Computed values

Formula  Symmetry  Functional  Hull distance [meV/atom]  Cohesive energy [eV per atom]  Density of states at the Fermi level [per eV per atom]  Sommerfeld constant without mass enhancement [mJ/(mol K²)]  Mass per unit volume [g/cm3]
Sc₂ZrRh₄Zn  R3̄m  r2SCAN  31  5.55  0.26  4.80  8.56